DFT results

- Zr4CN3 in Pmmm: r2SCAN-L unit cell volume 98.75 Å³, number of formula units Z 1, volume per atom 12.34 Å³
- Ba2GaTaO6 in Fm-3m: PET-MAD-S 1.6 (machine-learned potential) cell volume V 524.5 Å³, number of formula units Z 4
- ordered PbZr0.5Ti0.5O3 in P4/mmm: DFT-PBEsol unit cell volume (10 atoms) 131.2 Å³
- Ga3ZnTh2 in Fmmm: DFT-PBEsol unit cell volume 1032 Å³, number of atoms in the cell 48
- TeS3 in R-3c: TM unit cell volume (hexagonal axes, Z = 6) 490.0 Å³, volume per atom 20.42 Å³
- V3AlO6 in R3: DFT-PBE cell volume (hexagonal axes) 599.1 Å³, number of formula units Z 3
- Ta3Fe3B2C in P-62m: DFT-PBE cell volume (9 atoms) 97.11 Å³
- hexagonal close-packed Pd: MEAM (force field) conventional cell volume 29.46 Å³, number of atoms in the cell 2, volume per atom 14.73 Å³